DFT results

DFT (r2SCAN) gives BaCaZn2Sn2 (space group Imm2) (at 4 GPa) a largest Ba–ligand distance in the first coordination shell of 3.460 angstrom and a relative change in volume ΔV/V_0 of -8.406 %.